Computed values

Q: What does r2SCAN meta-GGA give for BaCaPdAg (space group R3m)?
A: The CIE L* is 76, the redness (a*) is 10, the b* (CIELAB color) is 4 and the C* value in CIELAB color space is 10.

Q: What does r²SCAN+U give for VCaTlF6 (space group No. 74)?
A: The mean local plus induced spin moment per V atom is 2 μ_B.